Compound, Symmetry, Functional, Result
copper monoselenide, "Pmmn, no. 59", r²SCAN+rVV10, cell volume (4 atoms) 72.80 Å³
Ga2SbTe2Se2, "Cm, no. 8", PET-MAD-S 1.6 (machine-learned potential), volume of the unit cell 426.8 Å³; number of atoms in the cell 14